Compound	Space group	Method	Remark	Total magnetic moment [μB/formula unit]
CaV2O6	R-3, no. 148	r2SCAN	-	0.00
Na2PbSe2	P-3m1, no. 164	r2SCAN+rVV10	-	0.00
Mn2MoO4	Fd-3m, no. 227	r2SCAN+U	-	8.00
LiSbSe2	Fd-3m	r2SCAN	-	0.00
PtCo2PdNi4	Pmmm	r2SCAN	doubtful: the cells may be in different spin or electronic states, so their differences needn't come from the stated change; another spin order may be lower	7.58
YCu2Al	Fm-3m, no. 225	r2SCAN	-	0.00
Ni7GaAs2	I4/mmm	r2SCAN	-	0.00
RuNi3Cu4	P-4m2	PBEsol	another spin order may be lower	2.19
Zr4MnCu	P4/mcc, no. 124	r2SCAN	-	0.00
KGe2SbTe4	R-3m, no. 166	r2SCAN+rVV10	-	0.00
Co3Fe6Ge3O16	Cm, no. 8	r2SCAN+U	the magnetic order is undecided	21.0
RuRe2O6	P321, no. 150	r2SCAN	-	0.21
Na2CrTiO4	C2/m, no. 12	r2SCAN+U	the magnetic order is undecided	2.0
La3AsN	Cmcm, no. 63	r2SCAN	-	0.00
Lu2Hf2N3	C2/m, no. 12	r2SCAN	-	0.00
Zr8SnSi7O32	I-4	r2SCAN	-	0.00